Calculated properties

hybrid DFT (HSE06) gives MgIn2SnO6 (Ibca) an E$_{form}$ of -1.9 eV per atom.

r2SCAN+U predicts that Sr4CoTaO8 (No. 65) (temperature: 600 K) has a lattice thermal conductivity of 3.3 W/mK, a lattice thermal conductivity κ$_{l}$ in the absence of isotopic disorder of 3.3 W/mK, a phonon thermal conductivity κ$_{ph}$ in grains of size 100 nm of 2.7 W/mK, a thermal diffusivity of the lattice of 1.1 mm²/s, a volumetric heat capacity at constant volume of 2.90 MJ/(m³ K) and a heat-capacity-weighted anharmonic phonon linewidth as a percentage of frequency of 4.2.

GAM gives the (110) surface plane of Sc-Ti-Zn compound Sc$_{2}$TiZn$_{3}$ (P4/mmm) (t$_{film}$ = 6.9 Å) (remark: doubtful: it includes the strain energy of another functional's geometry) a surface energy per unit area of 1.7 J/m^2.

HSE06+D3 gives Ga12PoS11 (P3m1) a volume of 22 Å³ per atom.

DFT (r2SCAN) gives the Ce-Mg-Tl compound CeMgTl (P$\bar{6}$2m) a principal EFG component V$_{zz}$ at the Mg site of -0.38 ×10²¹ V/m², an asymmetry parameter η of the Mg EFG tensor of 0.19, a size of the Mg NMR quadrupolar coupling C$_{Q}$ of 1.84 MHz and a frequency of the uppermost Mg NQR line of 0.549 MHz.

r2SCAN+rVV10 predicts that the sodium promethium yttrium telluride Na$_{2}$PmYTe$_{4}$ (P2/m) has a principal EFG component V$_{zz}$ at the Y site of -0.40 ×10²¹ V/m² and an asymmetry parameter η of the Y EFG tensor of 0.76.

DFT (r2SCAN) gives the (001) surface of NiPtSi2 (P21/m) (ending in Si over Pt) a surface energy per unit area of 1.6 J/m^2.

hybrid DFT (HSE06) predicts that the rubidium manganese chloride Rb$_{4}$Mn$_{3}$Cl$_{10}$ (I4/mmm) has a calculated minimum direct band gap of 5.57 eV.

hybrid DFT (HSE06) predicts that ScPtF6 (P-1) (remark: without LO-TO splitting) has a highest Γ-point phonon frequency of 644 cm⁻¹.

DFT (r2SCAN) predicts that the Yb-Pd-Al compound YbPd$_{5}$Al$_{2}$ (I4/mmm) has a volume of 16 Å³ per atom.

DFT (r2SCAN) gives the Zr-Mo-Zn compound Zr$_{6}$MoZn$_{5}$ (Cmmm) a ρ × λ (worst axis) of 34.5 ×10⁻¹⁶ Ω m².

GFN1-xTB (tight binding) gives SbGa$_{3}$P$_{3}$As (R3m) a volume of 24 Å³ per atom.

r2SCAN+U gives the potassium sodium iron oxide K$_{2}$NaFeO$_{3}$ (Cmme) a first-neighbor distance r(Fe–O) of 1.86 angstrom, a first-neighbor distance r(Na–O) of 2.31 angstrom and a first-neighbor distance r(K–O) of 2.75 angstrom.

M08-HX gives Ga$_{4}$SnAs$_{2}$Se (I$\bar{4}$2m) a calculated electronic band gap of 3.2 eV.

r2SCAN + spin-orbit coupling predicts that Hg$_{2}$CdTe$_{2}$S (Cmc2$_{1}$) (remark: The undoped crystal's own electrons and holes change the coefficient by 10 μV/K or more up to 10¹⁸ per cm³ at 300 K, up to 10¹⁹ at 600 K and up to 10²⁰ at 900 K, and the second set's often at heavier doping and lower temperature too. Those values, of which some even have their sign reversed, hang on the gap, and on giving electrons and holes the same relaxation time. r2SCAN usually makes a gap too narrow. HSE06 gives these bands a gap of 0.47 eV) has a S$_{undoped}$(300 K) of -151 μV K⁻¹, a S$_{undoped}$(600 K) of -113 μV K⁻¹ and a S$_{undoped}$(900 K) of -102 μV K⁻¹.

DFT (r2SCAN) gives the (Sn$_{\mathrm{Hf}}$ + Ba$_{\mathrm{Hf}}$) complex in m-HfO$_{2}$ (remark: the host may rearrange around Ba_Hf–Sn_Hf(+1); a lower state of Ba_Hf–Sn_Hf(+1) may be missing; the host may rearrange around Ba_Hf–Sn_Hf(0)) a (0/+) level relative to the valence band maximum of 0.11 eV.

DFT (r2SCAN) predicts that SrBAsO$_{5}$ (P3$_{1}$21) has a hole eff. mass (c direction) of 0.57 mₑ.

DFT (r2SCAN) gives the Ba-Cu-Zn compound Ba$_{2}$Cu$_{4}$Zn$_{5}$ (C2/m) a free-carrier plasma frequency of 3.40 eV, a Fermi velocity v$_{F}$ (rms) of 4.54 ×10⁵ m/s, a product of resistivity and mean free path of 20.8 ×10⁻¹⁶ Ω m², a minimum unscreened plasma frequency of 3.30 eV, an ω$_{p}$,max of 3.56 eV and a resistivity scaling figure of merit ρλ for the best axis of 18.8 ×10⁻¹⁶ Ω m².

DFT (r2SCAN) gives K$_{2}$Zn(NH$_{2}$)$_{4}$ (P$\bar{1}$) an electron effective mass m$_{e}$* (17° off the b-axis) of 0.43 mₑ, a m$_{e}$* (16° from [1$\bar{1}$1]) of 0.44 mₑ and a m$_{e}$* (19° from [10$\bar{1}$]) of 0.50 mₑ.

DFT (r2SCAN) predicts that the tungsten cobalt silicide WCo$_{3}$Si$_{4}$ (R3) has a lowest ω$_{opt}$(Γ) (< 0 if imaginary) of 128.9 cm⁻¹.

r2SCAN+D4 gives GaGeTe3 (R3m) a magnetic moment per atom of 0.0 μB per atom.

hybrid DFT (HSE06) gives the vanadium aluminum oxide VAlO$_{3}$ (P6$_{3}$/mmc) a largest atomic spin magnetic moment of 1.877 μB.

DFT (r2SCAN) predicts that the titanium chromium tantalum carbide TiCr$_{2}$TaC$_{2}$ (P6$_{3}$/mmc) (remark: doubtful: it includes the strain energy of another functional's geometry) has an E$_{form}$ of -0.2 eV per atom.

hybrid DFT (HSE06) predicts that the copper manganese tin sulfide CuMnSnS$_{4}$ (Imma) has a calculated electronic band gap of 0.0 eV.